Ca6Ge5N2 (space group Pmmn); r²SCAN; energy above the convex hull: 10 meV atom⁻¹; E_coh: 4.02 eV per atom; density of states at the Fermi energy: 0.11 per eV per atom; γ_band: 3.4 mJ/(mol K²); density ρ: 3.73 g/cm^3
Sn3Co2 (space group R-3c); r²SCAN; energy above the convex hull: 152 meV atom⁻¹; E_coh: 3.69 eV per atom; density of states at the Fermi energy: 0.40 per eV per atom; γ_band: 4.70 mJ/(mol K²); density ρ: 8.12 g/cm^3; formation energy with SOC: 0.153 eV per atom
In5AgHf4 (space group P4/mmm); r²SCAN; energy above the convex hull: 23 meV atom⁻¹; E_coh: 4.24 eV per atom; density of states at the Fermi energy: 0.50 per eV per atom; γ_band: 11.7 mJ/(mol K²); density ρ: 11.02 g/cm^3; formation energy with SOC: -0.209 eV per atom
In8CoLa2 (space group P4/mmm); r²SCAN; energy above the convex hull: 14 meV atom⁻¹; E_coh: 3.32 eV per atom; density of states at the Fermi energy: 0.39 per eV per atom; γ_band: 10.1 mJ/(mol K²); density ρ: 7.62 g/cm^3
Sn2Ni8Ge (space group Immm); r²SCAN; energy above the convex hull: 94 meV atom⁻¹; E_coh: 4.42 eV per atom; density of states at the Fermi energy: 0.56 per eV per atom; γ_band: 14.6 mJ/(mol K²); density ρ: 9.15 g/cm^3; formation energy with SOC: -0.092 eV per atom
Zn5Ti3 (space group I4/mmm); r²SCAN; energy above the convex hull: 79 meV atom⁻¹; E_coh: 2.88 eV per atom; density of states at the Fermi energy: 0.40 per eV per atom; γ_band: 7.52 mJ/(mol K²); density ρ: 6.51 g/cm^3
MnSc2Ge2 (space group C2/m); r²SCAN; energy above the convex hull: 24 meV atom⁻¹; E_coh: 4.55 eV per atom; density of states at the Fermi energy: 0.31 per eV per atom; γ_band: 3.65 mJ/(mol K²); density ρ: 5.31 g/cm^3
CoCu7SrBa7O24 (space group R3m); r²SCAN; energy above the convex hull: 178 meV atom⁻¹; E_coh: 4.42 eV per atom; density of states at the Fermi energy: 0.62 per eV per atom; γ_band: 58.4 mJ/(mol K²); density ρ: 6.61 g/cm^3
La4SbTeS2 (space group Imma); r²SCAN+rVV10; energy above the convex hull: 41 meV atom⁻¹; E_coh: 5.60 eV per atom; density of states at the Fermi energy: 0.48 per eV per atom; γ_band: 9.04 mJ/(mol K²); density ρ: 6.10 g/cm^3; formation energy with SOC: -2.054 eV per atom
Zr3Cu4Zn4 (space group Immm); r²SCAN; energy above the convex hull: 81 meV atom⁻¹; E_coh: 3.70 eV per atom; density of states at the Fermi energy: 0.57 per eV per atom; γ_band: 14.9 mJ/(mol K²); density ρ: 7.73 g/cm^3
Rh2BaB2 (space group I4/mmm); r²SCAN; energy above the convex hull: 0.0 meV atom⁻¹; E_coh: 5.64 eV per atom; density of states at the Fermi energy: 0.22 per eV per atom; γ_band: 2.60 mJ/(mol K²); density ρ: 6.93 g/cm^3
SnPt5Mg2 (space group Pbam); r²SCAN; energy above the convex hull: 0.0 meV atom⁻¹; E_coh: 5.13 eV per atom; density of states at the Fermi energy: 0.13 per eV per atom; γ_band: 2.56 mJ/(mol K²); density ρ: 14.99 g/cm^3; formation energy with SOC: -0.707 eV per atom
Pd5RhLa8 (space group I-4); r²SCAN; energy above the convex hull: 18 meV atom⁻¹; E_coh: 4.82 eV per atom; density of states at the Fermi energy: 1.02 per eV per atom; γ_band: 33.7 mJ/(mol K²); density ρ: 7.54 g/cm^3
NpFrSe3 (space group Pm-3m); r²SCAN+rVV10; energy above the convex hull: 62 meV atom⁻¹; density of states at the Fermi energy: 0.28 per eV per atom; γ_band: 3.30 mJ/(mol K²); density ρ: 6.96 g/cm^3; formation energy with SOC: -1.359 eV per atom
NiCo (space group C2/m); r²SCAN; energy above the convex hull: 34 meV atom⁻¹; E_coh: 4.68 eV per atom; density of states at the Fermi energy: 0.84 per eV per atom; γ_band: 3.98 mJ/(mol K²); density ρ: 9.20 g/cm^3
ThY2Ce3N6 (space group C2/m); r²SCAN; energy above the convex hull: 16 meV atom⁻¹; E_coh: 6.36 eV per atom; density of states at the Fermi energy: 0.49 per eV per atom; γ_band: 13.7 mJ/(mol K²); density ρ: 7.86 g/cm^3; formation energy with SOC: -1.789 eV per atom
Cr2Sc2C3 (space group C2/m); r²SCAN; energy above the convex hull: 0.0 meV atom⁻¹; E_coh: 5.85 eV per atom; density of states at the Fermi energy: 0.29 per eV per atom; γ_band: 4.76 mJ/(mol K²); density ρ: 4.60 g/cm^3
CuRhHf (space group Cmcm); r²SCAN; energy above the convex hull: 34 meV atom⁻¹; E_coh: 5.83 eV per atom; density of states at the Fermi energy: 0.62 per eV per atom; γ_band: 4.35 mJ/(mol K²); density ρ: 12.08 g/cm^3; formation energy with SOC: -0.603 eV per atom
V5WRu2 (space group I4/mmm); r²SCAN; energy above the convex hull: 17 meV atom⁻¹; E_coh: 5.79 eV per atom; density of states at the Fermi energy: 0.62 per eV per atom; γ_band: 11.76 mJ/(mol K²); density ρ: 9.82 g/cm^3; formation energy with SOC: -0.300 eV per atom
Zn5Pd (space group Pmmn); r²SCAN; energy above the convex hull: 48 meV atom⁻¹; E_coh: 2.14 eV per atom; density of states at the Fermi energy: 0.23 per eV per atom; γ_band: 3.24 mJ/(mol K²); density ρ: 8.62 g/cm^3
La6Ge2SbTe3 (space group C2/m); r²SCAN+rVV10; energy above the convex hull: 0.0 meV atom⁻¹; E_coh: 5.24 eV per atom; density of states at the Fermi energy: 0.23 per eV per atom; γ_band: 6.6 mJ/(mol K²); density ρ: 6.19 g/cm^3; formation energy with SOC: -1.584 eV per atom
Mg3Sr (space group R-3m); r²SCAN; energy above the convex hull: 11 meV atom⁻¹; E_coh: 1.81 eV per atom; density of states at the Fermi energy: 0.65 per eV per atom; γ_band: 6.08 mJ/(mol K²); density ρ: 2.25 g/cm^3
InCrRh2 (space group Fm-3m); r²SCAN; energy above the convex hull: 17 meV atom⁻¹; E_coh: 4.51 eV per atom; density of states at the Fermi energy: 1.08 per eV per atom; γ_band: 10.20 mJ/(mol K²); density ρ: 10.18 g/cm^3
Fe3MnSc2 (space group P63/mmc); r²SCAN; energy above the convex hull: 73 meV atom⁻¹; E_coh: 4.30 eV per atom; density of states at the Fermi energy: 0.78 per eV per atom; γ_band: 10.98 mJ/(mol K²); density ρ: 5.78 g/cm^3